Simulation summary

| formula | symmetry | method | mean bond length at the Sn site for 4-fold coordination [Å] |
|---|---|---|---|
| Sn<sub>2</sub>Ge<sub>3</sub>Si<sub>3</sub> | Pm | r2SCAN | 2.629 |